Q: What does r2SCAN + spin-orbit coupling give for electrons in Sc3PbB in Pm-3m, no. 221 (remark: The undoped crystal's own electrons and holes change the coefficient by 10 μV/K or more up to 10²¹ per cm³ at 300 K, up to 10²¹ at 600 K and up to 10²¹ at 900 K, and the second set's often at heavier doping and lower temperature too. Those values, of which some even have their sign reversed, hang on the overlap, and on giving electrons and holes the same relaxation time. r2SCAN can close a real gap. HSE06 gives these bands no gap)?
A: The thermoelectric power (TEP) at 300 K with doping of 1e+18 per cubic centimetre is 40 μV K⁻¹, the thermoelectric power (TEP) at 300 K with doping of 1e+19 per cubic centimetre is 40 μV K⁻¹, the thermoelectric power (TEP) at 300 K with doping of 1e+20 per cubic centimetre is 36 μV K⁻¹ and the thermoelectric power (TEP) at 300 K with doping of 1e+21 per cubic centimetre is -30 μV K⁻¹.

Q: What does r2SCAN + spin-orbit coupling give for electrons in La2SnO2S3 in Pnma, no. 62?
A: The thermoelectric power (TEP) at 300 K with doping of 1e+18 per cubic centimetre is -419 μV K⁻¹, the thermoelectric power (TEP) at 300 K with doping of 1e+19 per cubic centimetre is -228 μV K⁻¹, the thermoelectric power (TEP) at 300 K with doping of 1e+20 per cubic centimetre is -75 μV K⁻¹ and the thermoelectric power (TEP) at 300 K with doping of 1e+21 per cubic centimetre is -49 μV K⁻¹.

Task: estimate the r2SCAN + spin-orbit coupling result for holes in Zn5SeS4 in P3m1.
Answer: thermoelectric power (TEP) at 300 K with doping of 1e+18 per cubic centimetre 384 μV K⁻¹, thermoelectric power (TEP) at 300 K with doping of 1e+19 per cubic centimetre 192 μV K⁻¹, thermoelectric power (TEP) at 300 K with doping of 1e+20 per cubic centimetre 79 μV K⁻¹ and thermoelectric power (TEP) at 300 K with doping of 1e+21 per cubic centimetre 26 μV K⁻¹

Task: estimate the r2SCAN + spin-orbit coupling result for electrons in Rb2TeSe2 in Cmc21 (remark: The undoped crystal's own electrons and holes change the coefficient by 10 μV/K or more up to 10¹⁸ per cm³ at 900 K, and the second set's often at heavier doping and lower temperature too. Those values hang on the gap, and on giving electrons and holes the same relaxation time. r2SCAN usually makes a gap too narrow. HSE06 gives these bands a gap of 1.41 eV).
Answer: thermoelectric power (TEP) at 300 K with doping of 1e+18 per cubic centimetre -521 μV K⁻¹, thermoelectric power (TEP) at 300 K with doping of 1e+19 per cubic centimetre -323 μV K⁻¹, thermoelectric power (TEP) at 300 K with doping of 1e+20 per cubic centimetre -134 μV K⁻¹ and thermoelectric power (TEP) at 300 K with doping of 1e+21 per cubic centimetre -23 μV K⁻¹

Task: estimate the HSE06 + spin-orbit coupling result for electrons in Rb2Sr(SeO4)2 in R-3m, no. 166.
Answer: thermoelectric power (TEP) at 300 K with doping of 1e+18 per cubic centimetre -401 μV K⁻¹, thermoelectric power (TEP) at 300 K with doping of 1e+19 per cubic centimetre -211 μV K⁻¹ and thermoelectric power (TEP) at 300 K with doping of 1e+20 per cubic centimetre -67 μV K⁻¹

Q: What does HSE06 + spin-orbit coupling give for electrons in Li2ZrTeO6 in R3, no. 146?
A: The thermoelectric power (TEP) at 300 K with doping of 1e+18 per cubic centimetre is -554 μV K⁻¹, the thermoelectric power (TEP) at 300 K with doping of 1e+19 per cubic centimetre is -357 μV K⁻¹, the thermoelectric power (TEP) at 300 K with doping of 1e+20 per cubic centimetre is -171 μV K⁻¹ and the thermoelectric power (TEP) at 300 K with doping of 1e+21 per cubic centimetre is -50 μV K⁻¹.

Task: estimate the r2SCAN + spin-orbit coupling result for holes in SrY2S4 in Cmcm.
Answer: thermoelectric power (TEP) at 300 K with doping of 1e+18 per cubic centimetre 534 μV K⁻¹, thermoelectric power (TEP) at 300 K with doping of 1e+19 per cubic centimetre 338 μV K⁻¹ and thermoelectric power (TEP) at 300 K with doping of 1e+20 per cubic centimetre 162 μV K⁻¹

Task: estimate the r2SCAN + spin-orbit coupling result for electrons in Sb2S3 in C2/m, no. 12.
Answer: thermoelectric power (TEP) at 300 K with doping of 1e+18 per cubic centimetre -383 μV K⁻¹, thermoelectric power (TEP) at 300 K with doping of 1e+19 per cubic centimetre -212 μV K⁻¹, thermoelectric power (TEP) at 300 K with doping of 1e+20 per cubic centimetre -101 μV K⁻¹ and thermoelectric power (TEP) at 300 K with doping of 1e+21 per cubic centimetre -23 μV K⁻¹

Task: estimate the r2SCAN + spin-orbit coupling result for electrons in LiBiO2 in Ibam, no. 72.
Answer: thermoelectric power (TEP) at 300 K with doping of 1e+18 per cubic centimetre -564 μV K⁻¹, thermoelectric power (TEP) at 300 K with doping of 1e+19 per cubic centimetre -366 μV K⁻¹, thermoelectric power (TEP) at 300 K with doping of 1e+20 per cubic centimetre -170 μV K⁻¹ and thermoelectric power (TEP) at 300 K with doping of 1e+21 per cubic centimetre -39 μV K⁻¹

Task: estimate the HSE06 + spin-orbit coupling result for holes in ordered Sr0.75Ca0.25O in Pm-3m, no. 221.
Answer: thermoelectric power (TEP) at 300 K with doping of 1e+18 per cubic centimetre 670 μV K⁻¹, thermoelectric power (TEP) at 300 K with doping of 1e+19 per cubic centimetre 473 μV K⁻¹, thermoelectric power (TEP) at 300 K with doping of 1e+20 per cubic centimetre 286 μV K⁻¹ and thermoelectric power (TEP) at 300 K with doping of 1e+21 per cubic centimetre 146 μV K⁻¹

Q: What does r2SCAN + spin-orbit coupling give for holes in C8HCsN4O2 in P-1, no. 2?
A: The thermoelectric power (TEP) at 300 K with doping of 1e+18 per cubic centimetre is 679 μV K⁻¹, the thermoelectric power (TEP) at 300 K with doping of 1e+19 per cubic centimetre is 481 μV K⁻¹, the thermoelectric power (TEP) at 300 K with doping of 1e+20 per cubic centimetre is 284 μV K⁻¹ and the thermoelectric power (TEP) at 300 K with doping of 1e+21 per cubic centimetre is 102 μV K⁻¹.

Q: What does r2SCAN + spin-orbit coupling give for holes in Sr2Ca2P2O in I4/mmm, no. 139?
A: The thermoelectric power (TEP) at 300 K with doping of 1e+18 per cubic centimetre is 566 μV K⁻¹, the thermoelectric power (TEP) at 300 K with doping of 1e+19 per cubic centimetre is 370 μV K⁻¹, the thermoelectric power (TEP) at 300 K with doping of 1e+20 per cubic centimetre is 193 μV K⁻¹ and the thermoelectric power (TEP) at 300 K with doping of 1e+21 per cubic centimetre is 54 μV K⁻¹.

Q: What does HSE06 + spin-orbit coupling give for electrons in CsAu(NH3) in C2/c, no. 15?
A: The thermoelectric power (TEP) at 300 K with doping of 1e+18 per cubic centimetre is -524 μV K⁻¹, the thermoelectric power (TEP) at 300 K with doping of 1e+19 per cubic centimetre is -330 μV K⁻¹, the thermoelectric power (TEP) at 300 K with doping of 1e+20 per cubic centimetre is -158 μV K⁻¹ and the thermoelectric power (TEP) at 300 K with doping of 1e+21 per cubic centimetre is -30 μV K⁻¹.

Task: estimate the HSE06 result for electrons in KNdPdO3 in C2/m, no. 12.
Answer: thermoelectric power (TEP) at 300 K with doping of 1e+18 per cubic centimetre -622 μV K⁻¹, thermoelectric power (TEP) at 300 K with doping of 1e+19 per cubic centimetre -424 μV K⁻¹, thermoelectric power (TEP) at 300 K with doping of 1e+20 per cubic centimetre -228 μV K⁻¹ and thermoelectric power (TEP) at 300 K with doping of 1e+21 per cubic centimetre -42 μV K⁻¹

Q: What does HSE06 + spin-orbit coupling give for holes in Zr3Pd4Bi2Sb2 in I-42m, no. 121?
A: The thermoelectric power (TEP) at 300 K with doping of 1e+18 per cubic centimetre is 528 μV K⁻¹, the thermoelectric power (TEP) at 300 K with doping of 1e+19 per cubic centimetre is 330 μV K⁻¹, the thermoelectric power (TEP) at 300 K with doping of 1e+20 per cubic centimetre is 137 μV K⁻¹ and the thermoelectric power (TEP) at 300 K with doping of 1e+21 per cubic centimetre is 46 μV K⁻¹.

Task: estimate the r2SCAN + spin-orbit coupling result for electrons in C14H6AgN7O3 in Cm, no. 8 (remark: The undoped crystal's own electrons and holes change the coefficient by 10 μV/K or more up to 10¹⁸ per cm³ at 900 K, and the second set's often at heavier doping and lower temperature too. Those values hang on the gap, and on giving electrons and holes the same relaxation time. r2SCAN usually makes a gap too narrow. HSE06 gives these bands a gap of 2.79 eV).
Answer: thermoelectric power (TEP) at 300 K with doping of 1e+18 per cubic centimetre -711 μV K⁻¹, thermoelectric power (TEP) at 300 K with doping of 1e+19 per cubic centimetre -513 μV K⁻¹, thermoelectric power (TEP) at 300 K with doping of 1e+20 per cubic centimetre -316 μV K⁻¹ and thermoelectric power (TEP) at 300 K with doping of 1e+21 per cubic centimetre -125 μV K⁻¹

Task: estimate the r2SCAN + spin-orbit coupling result for holes in α-KHF2 (remark: The holes are so heavy that they may hop rather than move in bands, which the calculation assumes).
Answer: thermoelectric power (TEP) at 300 K with doping of 1e+18 per cubic centimetre 825 μV K⁻¹, thermoelectric power (TEP) at 300 K with doping of 1e+19 per cubic centimetre 627 μV K⁻¹, thermoelectric power (TEP) at 300 K with doping of 1e+20 per cubic centimetre 430 μV K⁻¹ and thermoelectric power (TEP) at 300 K with doping of 1e+21 per cubic centimetre 248 μV K⁻¹

Q: What does HSE06 + spin-orbit coupling give for holes in TiRuIrGa in F-43m, no. 216?
A: The thermoelectric power (TEP) at 300 K with doping of 1e+18 per cubic centimetre is 390 μV K⁻¹, the thermoelectric power (TEP) at 300 K with doping of 1e+19 per cubic centimetre is 202 μV K⁻¹ and the thermoelectric power (TEP) at 300 K with doping of 1e+20 per cubic centimetre is 71 μV K⁻¹.

Q: What does HSE06 + spin-orbit coupling give for electrons in Sr2CaIn2As4 in C2/m?
A: The thermoelectric power (TEP) at 300 K with doping of 1e+18 per cubic centimetre is -401 μV K⁻¹, the thermoelectric power (TEP) at 300 K with doping of 1e+19 per cubic centimetre is -209 μV K⁻¹, the thermoelectric power (TEP) at 300 K with doping of 1e+20 per cubic centimetre is -82 μV K⁻¹ and the thermoelectric power (TEP) at 300 K with doping of 1e+21 per cubic centimetre is -22 μV K⁻¹.

Task: estimate the r2SCAN + spin-orbit coupling result for electrons in CdAs2 in I4_122, no. 98 (remark: The undoped crystal's own electrons and holes change the coefficient by 10 μV/K or more up to 10¹⁸ per cm³ at 900 K, and the second set's often at heavier doping and lower temperature too. Those values hang on the gap, and on giving electrons and holes the same relaxation time. r2SCAN usually makes a gap too narrow. HSE06 gives these bands a gap of 0.93 eV).
Answer: thermoelectric power (TEP) at 300 K with doping of 1e+18 per cubic centimetre -348 μV K⁻¹, thermoelectric power (TEP) at 300 K with doping of 1e+19 per cubic centimetre -172 μV K⁻¹ and thermoelectric power (TEP) at 300 K with doping of 1e+20 per cubic centimetre -59 μV K⁻¹

Q: What does HSE06 + spin-orbit coupling give for holes in Bi2Ge3O9 in P6_3/m, no. 176?
A: The thermoelectric power (TEP) at 300 K with doping of 1e+18 per cubic centimetre is 551 μV K⁻¹, the thermoelectric power (TEP) at 300 K with doping of 1e+19 per cubic centimetre is 354 μV K⁻¹, the thermoelectric power (TEP) at 300 K with doping of 1e+20 per cubic centimetre is 171 μV K⁻¹ and the thermoelectric power (TEP) at 300 K with doping of 1e+21 per cubic centimetre is 48 μV K⁻¹.

Q: What does r2SCAN + spin-orbit coupling give for holes in CdIn4P4S in R3m, no. 160 (remark: The undoped crystal's own electrons and holes change the coefficient by 10 μV/K or more up to 10¹⁸ per cm³ at 900 K, and the second set's often at heavier doping and lower temperature too. Those values hang on the gap, and on giving electrons and holes the same relaxation time. r2SCAN usually makes a gap too narrow. HSE06 gives these bands a gap of 1.28 eV)?
A: The thermoelectric power (TEP) at 300 K with doping of 1e+18 per cubic centimetre is 465 μV K⁻¹, the thermoelectric power (TEP) at 300 K with doping of 1e+19 per cubic centimetre is 276 μV K⁻¹, the thermoelectric power (TEP) at 300 K with doping of 1e+20 per cubic centimetre is 128 μV K⁻¹ and the thermoelectric power (TEP) at 300 K with doping of 1e+21 per cubic centimetre is 33 μV K⁻¹.

Q: What does HSE06 + spin-orbit coupling give for electrons in Y3ScO6 in Cmc21?
A: The thermoelectric power (TEP) at 300 K with doping of 1e+18 per cubic centimetre is -675 μV K⁻¹, the thermoelectric power (TEP) at 300 K with doping of 1e+19 per cubic centimetre is -477 μV K⁻¹, the thermoelectric power (TEP) at 300 K with doping of 1e+20 per cubic centimetre is -280 μV K⁻¹ and the thermoelectric power (TEP) at 300 K with doping of 1e+21 per cubic centimetre is -96 μV K⁻¹.

Q: What does HSE06 + spin-orbit coupling give for electrons in CuAl3Se5 in P1, no. 1?
A: The thermoelectric power (TEP) at 300 K with doping of 1e+18 per cubic centimetre is -290 μV K⁻¹, the thermoelectric power (TEP) at 300 K with doping of 1e+19 per cubic centimetre is -125 μV K⁻¹, the thermoelectric power (TEP) at 300 K with doping of 1e+20 per cubic centimetre is -89 μV K⁻¹ and the thermoelectric power (TEP) at 300 K with doping of 1e+21 per cubic centimetre is -28 μV K⁻¹.